RaAc2MnS5 (space group I4/mcm) by r²SCAN+rVV10 shifted to the HSE06 gap → E_onset (direct absorption, α = 1/μm) 2.96 eV, calculated optical absorption onset relative to Eg 0.32 eV, E_onset (direct absorption, α = 10/μm) 3.61 eV, direct-transition absorption coefficient α(589 nm) 0.00 per μm, ideal solar cell efficiency for a 0.5 μm thick absorber with direct absorption only 4.6 %
Be2PN3 (space group Cmc21), lithium incorporated on the beryllium sublattice by r²SCAN with HSE06 band edges (remark: further charges may be stable) → no. of unpaired electrons for defect charge 0 1, no. of unpaired electrons for defect charge -1 0.00
Ba2RhPdGe (space group P4/nmm) by r2SCAN → λ at the reflectance dip 520 nm, reflectance at the dip minimum 37 %
C16H17IO3 (space group P-1) by r²SCAN+rVV10 → n(I 5p) per atom summed over filled states 4.9, band center ε_5p − E_VBM of occupied I states -1.95 eV
Sc2MgHfP4 (space group P2/m) by r2SCAN → colour parameter L* 72, a* -4, CIELAB b* 4, CIELAB chroma C* 6
a-Al0.66La0.34Ox by r²SCAN+rVV10 (remark: a learned potential made the glass; this method failed its lab check; its conductivities tend to be low) → Allen–Feldman κ at 600 K 1.08 W m⁻¹ K⁻¹
BaRh2Ge4S6 (space group Pbca), T = 300 K by r2SCAN → ω at 50% κph accumulation (100 nm grains) 62 cm^-1, ω at 90% κph accumulation (100 nm grains) 121 cm^-1
Hg3UBr6 (space group Pnnm) by r²SCAN+rVV10 → electronic density of states at the Fermi level N(EF) 0.10 per eV per atom
W2Mn2Fe2GaAl (space group P-4m2) by r2SCAN → Drude plasma frequency 2.94 eV, r.m.s. Fermi speed 3.93 ×10⁵ m/s, interconnect figure of merit ρλ 23.1 ×10⁻¹⁶ Ω m², minimum plasma energy ħω_p 1.57 eV, maximum Drude plasma frequency 3.42 eV, ρ × λ (best axis) 17.3 ×10⁻¹⁶ Ω m²
pyrochlore Ca2Ta2O7, Ta 4f7/2 core level by HSE06 → binding energy relative to the valence band maximum 24.12 eV
Sr3As4O12Cl2 (space group P-3), (0001) surface plane by r²SCAN+rVV10 → E_surf 0.08 J/m^2
AgInTeSe (space group Cc), (110) surface plane, Se termination above In, Se and In and, on the other side, Ag termination above Te by r²SCAN+rVV10 → mean E_surf 0.43 J/m^2, azimuthally averaged mean surface stress (tensile > 0) 0.1 N/m